Computed values

According to strained cells' levels (r2SCAN, without spin-orbit coupling), PbSn2Te3 (space group Cmc2_1, orthorhombic) (temperature: 600, bands: hse06, carriers: holes, doping: 19) has a valence-band deformation potential of 4.0 eV.

According to strained cells' levels (r2SCAN, without spin-orbit coupling), NaGe3P3 (space group Pmc21) (temperature: 300, bands: hse06, carriers: holes, doping: 19) has a valence-band deformation potential of 1.2 eV.

According to strained cells' levels (r2SCAN, without spin-orbit coupling), MgBeGe2P4 (space group I-4, tetragonal) has a valence-band deformation potential of 2.3 eV.

According to strained cells' levels (r2SCAN, without spin-orbit coupling), Cu3HgZn2GaSiTe8 (space group P-4, tetragonal) (temperature: 600, bands: hse06, carriers: holes, doping: 19) has a valence-band deformation potential of 2.1 eV.

At the strained cells' levels (r2SCAN, without spin-orbit coupling) level, CuAuWTe4 (space group Ama2, orthorhombic) shows a valence-band deformation potential of 2.0 eV.

According to strained cells' levels (r2SCAN, without spin-orbit coupling), Mg2HgTe3 (space group P3_1, trigonal) (temperature: 900, bands: hse06, carriers: holes, doping: 19) has a valence-band deformation potential of 1.5 eV.